Rb2VO(P2O7) (Pnma); r2SCAN+U; gap slope with pressure: 22.8 meV/GPa; calculated gap slope with log volume: -0.65 eV; calculated least direct gap slope with log volume: -0.65 eV; log moment slope with log volume: 0.06; hydrostatic bulk modulus: 28.3 GPa